r2SCAN + spin-orbit coupling gives Na4Y3AsS8 (space group No. 166) a hole-band spin splitting of 0.00 meV, a coefficient α of the SOC-induced valence-band spin splitting of 0.00 eV Å, a conduction band spin-splitting energy of 0.00 meV and a conduction-band spin-splitting coefficient α of 0.00 eV Å.
optPBE-vdW gives ordered Mg0.25Cd0.75Se (space group No. 11) (remark: doubtful: the gap is so narrow that the bands may be crossed or inverted) a calculated bandgap of 0.1 eV.
r²SCAN predicts that Mg3MnAu4 (space group No. 123) has a dNN(Mn–Au) of 2.78 angstrom and a dNN(Mg–Au) of 2.83 angstrom.
r2SCAN + spin-orbit coupling gives holes in Ag5VO4F2 (space group Amm2) (remark: The undoped crystal's own electrons and holes change the coefficient by 10 μV/K or more up to 10¹⁹ per cm³ at 900 K, and the second set's often at heavier doping and lower temperature too. Those values hang on the gap, and on giving electrons and holes the same relaxation time. r2SCAN usually makes a gap too narrow. HSE06 gives these bands a gap of 1.97 eV) a peak thermoelectric power factor per relaxation time at 300 K of 13 ×10¹⁰ W/(m K² s), a peak thermoelectric power factor per relaxation time at 600 K of 25 ×10¹⁰ W/(m K² s) and a peak thermoelectric power factor per relaxation time at 900 K of 30 ×10¹⁰ W/(m K² s).
r²SCAN gives Cu2HgSnSe2S2 (space group No. 5) a B/G of 2.83, a longitudinal speed of sound of 3.98 km s⁻¹, a shear wave velocity of 1.95 km s⁻¹, a Debye-averaged speed of sound of 2.19 km s⁻¹, a Debye characteristic temperature of 229 K and a minimum lattice thermal conductivity κ_min of 0.54 W/m·K.
r2SCAN+rVV10 predicts that Al2RhSe5 (space group P21/m) has a ΔHf of -0.8 eV atom⁻¹.
r2SCAN+rVV10 predicts that Ag–Ge–S glass (15 at.% Ag, 22 at.% Ge and 63 at.% S) (remark: a learned potential made the glass) has a gravimetric density of 3.732 g/cm³, a Young's modulus of 27.8 GPa, an average coordination number of 3.10, an average bond length of 2.363 angstrom and a formation energy per atom of -0.173 eV atom⁻¹.
r2SCAN+U gives Tl4Mn3InF12 (space group No. 229) a Vzz at the In nucleus of 0.00 ×10²¹ V/m².
r²SCAN gives Ti2CrFeIr2Al2 (space group P-4m2) a Ti 3d PDOS per atom integrated over occupied states of 2.9, an occupied Ti 3d band center relative to the Fermi level of -2.69 eV, a Cr 3d PDOS per atom integrated over occupied states of 5.1, an occupied Cr 3d band center relative to the Fermi level of -2.67 eV, a Fe 3d PDOS per atom integrated over occupied states of 7.0 and an occupied Fe 3d band center relative to the Fermi level of -1.65 eV.
r2SCAN with HSE06 band edges gives interstitial Mg in Mg2HfO4 (space group C2/m) (in the growth that favours it most) an energy of formation for net charge +2 with the electron chemical potential at the VBM of -7.29 eV, an energy of formation for net charge +1 with the electron chemical potential at the VBM of -2.70 eV and an energy of formation for net charge 0 with the electron chemical potential at the VBM of 2.72 eV.
r2SCAN with HSE06 band edges gives the O self-interstitial in YInO3 (space group No. 185) (under the most favorable growth conditions for the defect) an energy of formation for net charge +2 with the electron chemical potential at the VBM of 1.18 eV, an energy of formation for net charge +1 with the electron chemical potential at the VBM of 1.61 eV, an energy of formation for net charge 0 with the electron chemical potential at the VBM of 2.54 eV, an energy of formation for net charge -1 with the electron chemical potential at the VBM of 4.68 eV and an energy of formation for net charge -2 with the electron chemical potential at the VBM of 6.87 eV.
r2SCAN+rVV10 with HSE06 band edges gives substitutional Mg on the In site in InGaS3 (space group No. 36) (remark: further charges may be stable) a number of unpaired electrons per defect of charge +3 of 0.00, a number of unpaired electrons per defect of charge +1 of 0.00, a number of unpaired electrons per defect of charge 0 of 1 and a number of unpaired electrons per defect of charge -1 of 0.00.